{"compound": "monoclinic La4ZnAl", "space_group": "C2/m, monoclinic", "method": "r2SCAN", "principal component of the electric field gradient at the zinc site [×10²¹ V/m²]": -2.19, "Zn-site field-gradient asymmetry parameter": 0.75, "abs(CQ) for Zn [MHz]": 6.47, "highest nuclear quadrupole resonance frequency of zinc [MHz]": 1.78, "principal component of the electric field gradient at the aluminum site [×10²¹ V/m²]": 0.73, "Al-site field-gradient asymmetry parameter": 0.14}
{"compound": "orthorhombic VCrPt2", "space_group": "Cmmm, orthorhombic", "method": "r2SCAN", "principal component of the electric field gradient at the chromium site [×10²¹ V/m²]": 0.71}